Computed values

compound & space group & case & method & remark & result \\
\hline
BaYB12 & Fm-3m & - & r2SCAN meta-GGA & - & formation enthalpy -0.48 eV per atom \\
Cu$_{2}$ZnSnS$_{4}$ & #82 & Cu 2p core level, reference: copper, in space group 225 & r2SCAN meta-GGA & - & E$_{B}$ measured from E$_{VBM}$ 932.27 eV; core-level shift -0.43 eV; initial-state core-level shift -1.34 eV; core-level shift due to final-state effects 0.91 eV \\
YRhGa(010) slab & #62 & 4.3 Å thick & DFT-LDA & doubtful: it includes the strain energy of another functional's geometry & surface energy per unit area 1.68 J/m^2 \\
Co–Fe–Ta–Cu amorphous alloy (61 at.% Co, 20 at.% Fe, 12 at.% Ta and 7 at.% Cu) & - & - & r2SCAN meta-GGA & a learned potential made the glass & volumetric mass density 10.105 g/cm^3; average coordination number 12.5; average bond length d$_{avg}$ 2.574 angstrom; formation energy per atom 0.091 eV per atom \\
Ta3Ga2 & P4/mbm & (211) surface, ending in half a plane of Ta over Ta and 2 Ga & r2SCAN meta-GGA & - & surface energy per unit area 2.42 J/m^2 \\
Co$_{4}$Nb$_{2}$O$_{9}$ & #165 & T = 600 K & r2SCAN+U & - & lattice thermal conductivity κ$_{L}$ 2.6 W/(m·K); isotope-pure lattice thermal conductivity (LTC) 2.6 W/(m·K); κ$_{L}$ at 100 nm grain size 2.3 W/(m·K); thermal diffusivity of the lattice 0.72 mm²/s; C$_{V}$ 3.54 MJ/(m³ K); anharmonic phonon line width in % of frequency (heat-capacity-weighted average) 7.5 \\
PbSe$_{2}$ & #205 & electrons & HSE06 + SOC & - & 600 K Seebeck coefficient when doped to 1e+18 carriers per cubic centimeter -285 μV K⁻¹; 600 K Seebeck coefficient when doped to 1e+19 carriers per cubic centimeter -214 μV K⁻¹; 600 K Seebeck coefficient when doped to 1e+20 carriers per cubic centimeter -175 μV K⁻¹; 600 K Seebeck coefficient when doped to 1e+21 carriers per cubic centimeter -119 μV K⁻¹ \\
Y4SiSeS2 & P2/m & - & r2SCAN meta-GGA & - & CIE 1976 lightness 61; a* (CIELAB colour) -2; b* value 4; chroma (C*$_{ab}$) 4 \\
YMn4B4 & P2/c & - & r2SCAN meta-GGA & - & principal component of the electric field gradient at the yttrium site 14.9 ×10²¹ V/m²; quadrupole asymmetry parameter for yttrium 0.33 \\
TiTcB$_{2}$(101) slab & #62 & - & r2SCAN meta-GGA & - & surface energy per unit area 2.76 J/m^2 \\
monolayer ZrS2 on Cd(10-10) & - & - & r2SCAN+rVV10 & - & E$_{vac}$(with sheet) − E$_{vac}$(without sheet) 1.11 eV \\
DyCoGa$_{5}$ & #123 & - & r2SCAN meta-GGA & - & number of electrons in occupied 4p states per Ga atom 2.0; normalized first moment of the occupied Ga 4p projected density of states about E$_{F}$ -3.71 eV \\
Cs$_{2}$In$_{2}$(Te$_{4}$O$_{10}$)(TeO$_{3}$)$_{2}$ & #2 & - & r2SCAN+rVV10, corrected for spin-orbit coupling & - & formation enthalpy -1.43 eV per atom \\
TiSi$_{2}$O$_{6}$ & #5 & - & LAK & - & computed min. direct gap 5.017 eV \\
Mg$_{2}$Pd$_{3}$In$_{2}$ & #166 & - & r2SCAN meta-GGA & - & width of the hyperbolic region 0.00 eV; ⟨ε$_{2}$^inter⟩ (800–2500 nm) 39 \\
Lu$_{2}$(CN$_{2}$)$_{3}$ & #167 & - & HSE06 hybrid DFT & - & high-frequency dielectric constant 3.46; real part of the refractive index 1.86; double refraction 0.530; reflectance R (hν < E$_{g}$) 0.091; electronic polarisability 18.0 Å³ per formula unit \\